We ran GLLB-SC on CTe2 (space group Pbcn) (at 0.5 GPa) and found that its direction-averaged hole mass mh (harmonic mean) is 0.372 mₑ.
We ran WC on NaSrHgBi (space group F-43m) (remark: doubtful: the gap is so narrow that the bands may be inverted) and found that its direction-averaged hole mass mh (harmonic mean) is 0.233 mₑ.
We ran r2SCAN on YInSe2 (space group R-3m) and found that its direction-averaged hole mass mh (harmonic mean) is 0.232 mₑ, its isotropic shear modulus μ (Hill approximation) is 23.83 GPa, its E_Hill is 59.86 GPa, its elastic tensor component C11 is 75.76 GPa and its elastic tensor component C12 is 20.77 GPa.
We ran rSCAN on Br1 Cl2 Cs3 (space group P-6m2) (ε_[0001] = +1.6%, uniaxial) (remark: doubtful) and found that its direction-averaged hole mass mh (harmonic mean) is 4.026 mₑ.